Computed values

compound  space group  theory  remark  result
Fe5Pt3Ni2  P4/mmm  AM05  another spin order may be lower  magnetic moment per formula unit 16.16 μB
Ge31TcTe8Se24  #160  r²SCAN+rVV10  -  net magnetic moment 0.00 μB/formula unit
BaIn2Sb4  #62  r²SCAN+rVV10  -  net moment per formula unit 0.00 μB
Heusler YPd2Sb  -  r2SCAN meta-GGA  -  magnetic moment 0.00 μB per formula unit
Te17Se12  #1  r²SCAN+rVV10  -  net magnetic moment 0.00 μB/formula unit
VCr3N  #129  r2SCAN meta-GGA  -  magnetic moment per formula unit 0.00 μB
Hf5FeZn4  #123  HSE06 hybrid DFT  -  net moment per formula unit 0.5 μB
ScTi3Sb  #129  r²SCAN+rVV10  -  magnetic moment 0.00 μB per formula unit